Computed values

Calculations on tetragonal intermetallic VRh5Zn2 [I4/mmm] with DFT (r2SCAN) yield a hyperbolic bandwidth of 0.00 eV and a mean ε2 over 800–2500 nm (interband only, no Drude term) of 71.
With DFT (r2SCAN), we obtain for tetragonal intermetallic RuRh2Pt [I-4m2] an EFG asymmetry parameter η at the Ru site of 0.00.
Calculations on tetragonal CoYSiN [P4/nmm] with DFT (r2SCAN) yield a real part of the dielectric function at 633 nm of 6.3 and an imaginary dielectric function ε_2(633 nm) of 6.7.
Calculations on triclinic BiAs3O6 [P-1] with DFT (r2SCAN) yield a shear modulus of elasticity of 13 GPa and a Young's modulus E of 32 GPa.
Calculations on InAl3As4 [P-43m] with DFT (r2SCAN) yield an EFG asymmetry parameter η at the As site of 0.00, a modulus of the arsenic nuclear quadrupole coupling e²Qq/h of 17.7 MHz and a highest NQR transition frequency for As of 8.87 MHz.
Calculations on hexagonal neodymium indium telluride Nd10In3Te3 [P-62m] with DFT (r2SCAN) (remark: 4f moments left out; the magnetic order is undecided) yield a maximum magnetic moment on an individual atom of 0.15 μB, a saturation magnetization of 0.00 T, a modulus of the electron spin polarization P(E_F) of 0.00 % and a FM stabilisation energy against the most favourable competing order of -1 meV per magnetic atom.
With DFT (r2SCAN), we obtain for monoclinic Fr2KC2O6 [C2/m] a T_vis of a 10 nm film of 98 %, a hyperbolic bandwidth of 0.00 eV and a mean ε2 over 800–2500 nm (interband only, no Drude term) of 0.49.
Calculations on pekovite (SrSi2B2O8) with DFT (r2SCAN) yield an ε_∞ of 2.67, an ε_ion of 3.95, a refractive index (RI) of 1.63, a n_max − n_min of 0.005, a below-gap reflectance of 0.058 and an electronic polarisability of 12.3 Å³ per formula unit. Measurements on it find a refractive index of 1.627 (at 589 nm, middle principal value).
Calculations on arsenic substituting for selenium (AsSe) in tetragonal bismuth aluminum selenide BiAl2Se4 [P4/nnc] (in the growth limit that most favours this defect) with r2SCAN+rVV10 with HSE06 band edges (remark: further charges may be stable) yield a formation energy ΔE_f with the Fermi level at the center of the bandgap of 0.69 eV.
Calculations on tetragonal niobium cobalt silicide Nb4CoSi(001) [P4/mcc] (terminated by CoSi over 4 Nb) with DFT (r2SCAN) yield an E_vac − E_F of 4.32 eV.
With hybrid DFT (HSE06), we obtain for triclinic Ga2MgTe2Se2 [P1] an ε_∞ of 6.64, a refractive index (RI) of 2.58, a n_max − n_min of 0.109, a below-gap reflectance of 0.194 and an electronic polarisability of 31.1 Å³ per formula unit.
With r2SCANh, we obtain for monoclinic CdNa2Ge2S6 [Cc] (structure relaxed at the r²SCAN level) a computed E_g^dir of 3.43 eV.
Calculations on cubic hafnium nickel boride Hf2Ni21B6 [Fm-3m] with DFT (r2SCAN) yield a real part of the dielectric function at 633 nm of -0.79 and an imaginary dielectric function ε_2(633 nm) of 20.
Calculations on hydrogen at an interstitial site (H_i) in orthorhombic Sr3SiO [Pnma] with r2SCAN, against HSE06's band edges yield a donor transition level below the conduction band minimum of 0.14 eV, an acceptor charge transition level referenced to the VBM of 0.62 eV, a deepest defect level measured from the nearest band edge of 0.14 eV and an E_f(H_i⁺, E_F = E_VBM) of 0.34 eV.
With DFT (r2SCAN), we obtain for hexagonal yttrium hafnium boride YHf2B6 [P6/mmm] an Y 4d electron count per atom (filled states) of 2.2, a centroid of the occupied Y 4d PDOS (E_F = 0) of -3.42 eV, a Hf 5d electron count per atom (filled states) of 2.9, a centroid of the occupied Hf 5d PDOS (E_F = 0) of -3.18 eV, a B 2p electron count per atom (filled states) of 2.5 and a centroid of the occupied B 2p PDOS (E_F = 0) of -4.01 eV.
Calculations on orthorhombic neodymium cuprate (Nd2CuO4) [Cmce] with r2SCAN+U yield a highest spin magnetic moment μ_spin in any atom-centred sphere with 4f moments left out of 0.61 μB, a mean spin splitting ⟨ΔE_s⟩ of the filled bands (topmost 1 eV) of 0.014 eV, a mean spin-splitting energy over the first 1 eV of the unoccupied bands of 0.006 eV and an energy change from the most favourable altermagnetic order to the most favourable competing order of 0.0 meV per magnetic atom.
With hybrid DFT (HSE06), we obtain for rhombohedral zinc thorium nitride ZnThN2 [R-3m] a cell volume per atom of 18.2 Å3/atom.
With DFT (r2SCAN), we obtain for Bi2(SO4)3 [R-3] (remark: has imaginary modes) a phonon ω_min (imaginary modes negative) of -15 cm^-1, an ω_max of 1223 cm^-1 and a highest long-wavelength LO phonon frequency ω_LO of 1223 cm^-1.
With DFT (PBEsol), we obtain for rhombohedral perovskite AlBiO3 a second-order elastic constant C33 of 232.8 GPa, a second-order elastic constant C44 of 71.80 GPa, a polycrystalline Poisson's ratio ν (Hill average) of 0.257, a longitudinal wave velocity of the polycrystalline aggregate of 5.407 km/s, a speed of sound (shear waves, polycrystal) of 3.092 km/s and an elastic Debye temperature θ_D of 459.9 K.
Calculations on the BaxPb1−xTiO3 (x = 0.5)/BaTiO3 heterojunction on Ca0.5Pb0.5HfO3(001) with a dielectric-dependent hybrid+SOC yield a ΔE_v (first layer relative to the second layer) of 0.477 eV, a computed E_g(first layer) of 2.643 eV and a computed E_g(second layer) of 3.107 eV.
With DFT (r2SCAN), we obtain for orthorhombic lutetium zirconium gallium nitride Lu2Zr4Ga3N3 [Cmcm] a formation energy per atom of -1.28 eV atom⁻¹.
Calculations on C54 titanium disilicide (under uniaxial strain of +2.4% in the [100] direction) with DFT (r2SCAN) yield a longest center-to-vertex distance in the Si coordination polyhedron of 2.832 Å and a mean transverse strain ε_trans of -0.288 %.
Calculations on monoclinic intermetallic Y3Pt4Al2 [C2/m] with DFT (r2SCAN) yield a L* (CIELAB colour) of 75, an a* value of 7, a color parameter b* of 4 and a chroma C* of 8.
With r2SCAN+U shifted to the HSE06 gap, we obtain for triclinic zinc vanadium oxide Zn2V3O8 [P-1] a computed absorption edge offset above E_g of 0.11 eV, a direct absorption onset at α = 10 μm⁻¹ of 4.25 eV, an α at 589 nm (direct transitions only) of 0.00 per μm and a η_max of an ideal 0.5 μm thick solar cell (direct transitions only) of 8.2 %.
With r2SCAN+rVV10, we obtain for orthorhombic MgCa2SbAs [Cmc21] a mean onsite force constant of the calcium atoms of 67 N/m, a mean onsite force constant of the magnesium atoms of 87 N/m, a mean onsite force constant of the antimony atoms of 94 N/m and a mean onsite force constant of the arsenic atoms of 97 N/m.
Calculations on a neutral zirconium monovacancy (VZr) (site 3 of 8) in monoclinic Zr8C3N5 [Cm] (supercell size: 48 atoms, reference: pure elements) with PET-OMAD-S (machine-learned potential) yield an E_form of 5.90 eV.
With DFT (r2SCAN), we obtain for orthorhombic CuSr2GeSi2 [Fmmm] a mean ε2 over 800–2500 nm (interband only, no Drude term) of 12.
Calculations on hexagonal nickel beryllium boride Ni2Be3B [P63/mmc] (compare: mixture) with PBEsol against the same mixture yield an E(compound) − E(competing-phase mixture) in PBEsol of 33 meV/atom.
Calculations on Cs3RbCo2Cl8 [P-3m1] with r2SCAN+U+rVV10 yield a Cs 5p electron count per atom (filled states) of 6.0, a barycentre of the filled part of the Cs 5p band referenced to the valence band edge E_v of -6.71 eV, a Rb 4p electron count per atom (filled states) of 6.0, a barycentre of the filled part of the Rb 4p band referenced to the valence band edge E_v of -9.07 eV, a Co 3d electron count per atom (filled states) of 7.2 and a barycentre of the filled part of the Co 3d band referenced to the valence band edge E_v of -2.63 eV.
With r2SCAN+U+rVV10, we obtain for monoclinic cobalt(II) tetrafluoroborate (Co(BF4)2) [C2/c] a Co 3d electron count per atom (filled states) of 7.1, a barycentre of the filled part of the Co 3d band referenced to the valence band edge E_v of -2.00 eV, a B 2p electron count per atom (filled states) of 0.8, a barycentre of the filled part of the B 2p band referenced to the valence band edge E_v of -5.89 eV, a F 2p electron count per atom (filled states) of 5.5 and a barycentre of the filled part of the F 2p band referenced to the valence band edge E_v of -3.69 eV.
Calculations on trigonal gallium aluminum selenide GaAl3Se4 [P3m1] with hybrid DFT (HSE06) yield a computed E_g^dir of 3.01 eV, a computed SOC-corrected band gap of 2.35 eV, a ρ of 3.50 g/cm3 and an energy above the lowest-energy combination of other phases of 27 meV/atom.
Calculations on triclinic copper metavanadate (CuV2O6) [P-1] with r2SCAN+U+rVV10 yield a computed E_g^dir of 1.70 eV.